DFT results

crystal	space group	method	result
YZr4O9	P1, No. 1	hybrid DFT (HSE06)	largest unsigned sphere-projected magnetic moment among zirconium sites 0.17 μB
K2IrTe3O12	C2/m, No. 12	hybrid DFT (HSE06)	largest unsigned sphere-projected magnetic moment among iridium sites 0.50 μB
Mn3O(SeO3)3	C2/m, No. 12	hybrid DFT (HSE06)	largest unsigned sphere-projected magnetic moment among manganese sites 4.19 μB
C20H24CuN2O4	P-1	hybrid DFT (HSE06)	largest unsigned sphere-projected magnetic moment among copper sites 0.72 μB
CuOsO4	P2/c	hybrid DFT (HSE06)	largest unsigned sphere-projected magnetic moment among osmium sites 0.77 μB; largest unsigned sphere-projected magnetic moment among copper sites 0.71 μB
Ta2NbSe2S4	P3m1, No. 156	hybrid DFT (HSE06)	largest unsigned sphere-projected magnetic moment among niobium sites 0.58 μB; largest unsigned sphere-projected magnetic moment among tantalum sites 0.39 μB
Tl2MnPuCl8	P2/m, No. 10	hybrid DFT (HSE06)	largest unsigned sphere-projected magnetic moment among manganese sites 4.41 μB; largest unsigned sphere-projected magnetic moment among plutonium sites 3.95 μB
HfNbO4	Cmmm	hybrid DFT (HSE06)	largest unsigned sphere-projected magnetic moment among niobium sites 0.50 μB
K2CeMnO4	P2/m, No. 10	hybrid DFT (HSE06)	largest unsigned sphere-projected magnetic moment among manganese sites 4.31 μB
MnTaV2O8	Cmmm, No. 65	hybrid DFT (HSE06)	largest unsigned sphere-projected magnetic moment among manganese sites 3.39 μB; largest unsigned sphere-projected magnetic moment among vanadium sites 0.85 μB
CdFe2F6	P42/mnm	hybrid DFT (HSE06)	largest unsigned sphere-projected magnetic moment among iron sites 3.47 μB
Ra2NiNpO6	Fm-3m	hybrid DFT (HSE06)	largest unsigned sphere-projected magnetic moment among nickel sites 1.71 μB; largest unsigned sphere-projected magnetic moment among neptunium sites 1.17 μB